Compound	Symmetry	Functional	Result
LiSbTe2	R-3m, no. 166	PBEsol	electron effective mass m* 0.15 m_e
Zr3Be5Zn	P-62m, no. 189	r2SCAN	theoretical band gap 0.0 eV